Compound & Symmetry & System & Theory & ΔV_rel(C_i) [Å^3] & net spin moment change of the simulation cell after inserting one carbon atom [μB] \\
\hline
AuSr2Ge2 & C2/m & C_i defect & DFT-r2SCAN & 20.2 & 0.00 \\